Q: What does r2SCAN+rVV10 give for CaPb4Te5 (space group I4/mmm, tetragonal)?
A: The average net Bader charge per Ca atom is 1.48 e, the average net Bader charge per Pb atom is 0.77 e and the average net Bader charge per Te atom is -0.91 e.

Task: estimate the r2SCAN result for MgSn(SO4)2 (space group C2/m, monoclinic).
Answer: average net Bader charge per Mg atom 1.79 e, average net Bader charge per Sn atom 1.63 e, average net Bader charge per S atom 4.10 e and average net Bader charge per O atom -1.45 e